Calculated properties

Crystal & Symmetry & Theory & Remark & Highest optical phonon frequency at Γ [1/cm] \\
\hline
Ca3In2Ge & Cmmm & PBEsol & without LO-TO splitting & 200 \\